{"formula": "wurtzite AlAs", "sg": "P6_3mc", "case": "O_As defect", "xc": "r2SCAN with HSE06 band edges", "number of unpaired electrons in the +1 charge state": 0.00, "number of unpaired electrons in the 0 charge state": 1, "number of unpaired electrons in the -1 charge state": 0.00}
{"formula": "Pb7S5Se2", "sg": "P-1", "case": "Bi substituting for Pb (site 1 of 4), 1 in 14", "xc": "mBEEF", "calculated largest energy gap near the Fermi level [eV]": 0.698, "calculated highest occupied to lowest unoccupied eigenvalue gap [eV]": 0.000}
{"formula": "P-3m1 Pr2O2S(0001) on I-42d CuGaSe2(101)", "xc": "r2SCAN+rVV10 with HSE06 band edges", "remark": "4f levels left out", "VBO (Pr2O2S relative to CuGaSe2) [eV]": -1.28, "CBO (Pr2O2S relative to CuGaSe2) [eV]": 1.23}
{"formula": "Lu3AlO6", "sg": "R-3", "case": "at 300 K", "xc": "DFT-r2SCAN", "phonon frequency below which 50% of the heat is carried [cm-1]": 56, "phonon frequency below which 90% of the heat is carried [cm-1]": 113}
{"formula": "GaSeS", "sg": "Pmna", "xc": "DFT-HSE06", "calculated energy band gap [eV]": 2.33}
{"formula": "Ti2MoNi", "sg": "P4/mmm", "case": "on the lattice of Ti2MoPd", "xc": "MS1", "density of states within about 0.2 eV of the Fermi energy [states/eV per atom]": 0.916, "Fermi velocity averaged over the Fermi surface [10⁵ m/s]": 3.109}
{"formula": "Ba2Zn4GeSi3", "sg": "P-4m2", "xc": "DFT-r2SCAN", "mean Bader charge on barium atoms [e]": 1.22, "mean Bader charge on zinc atoms [e]": 0.06, "mean Bader charge on germanium atoms [e]": -0.49, "mean Bader charge on silicon atoms [e]": -0.73}
{"formula": "Rb3K2AuBi2", "sg": "R-3m", "xc": "r2SCAN+rVV10", "V/N [Å³ per atom]": 39.4}
{"formula": "VCo3", "sg": "P6_3/mmc", "xc": "DFT-r2SCAN", "mean atoms-in-molecules (AIM) basin volume for V [Å³]": 9.0, "mean atoms-in-molecules (AIM) basin volume for Co [Å³]": 11.5}
{"formula": "Co6OF11", "sg": "Amm2", "xc": "r2SCAN+U", "electron effective mass along a [mₑ]": 7.1}
{"formula": "Ba2TiS4", "sg": "P21/m", "case": "S vacancy, site 4f at -0.01 0.01 0.72", "xc": "r2SCAN+rVV10 with HSE06 band edges", "remark": "further charges may be stable", "charge-state transition level (+2/+1) referenced to the VBM [eV]": 1.52, "charge-state transition level (+2/+1) under the CBM [eV]": 1.78, "charge-state transition level (+1/0) referenced to the VBM [eV]": 2.49, "charge-state transition level (+1/0) under the CBM [eV]": 0.81}
{"formula": "Cu3CS4", "sg": "I-42m", "xc": "DFT-r2SCAN", "V/N [Å³ per atom]": 15.3}
{"formula": "pseudowollastonite (CaSiO3)", "sg": "C2/c", "case": "(010) surface, ending in Ca4Si2O10 over 2 Si, from the bulk band edges", "xc": "DFT-r2SCAN", "surface ionization potential (IP) [eV]": 6.79}
{"formula": "InGa5NPSb4", "sg": "Pmm2", "xc": "DFT (LDA)", "V/N [Å³ per atom]": 23.8}
{"formula": "NaSr8Ta3O15", "sg": "P3", "xc": "DFT-r2SCAN", "remark": "the magnetic order is undecided", "magnetization M [Bohr magnetons per atom]": 0.07}
{"formula": "CuCoV2O7", "sg": "P1", "xc": "r2SCAN+U", "incompressibility [GPa]": 96}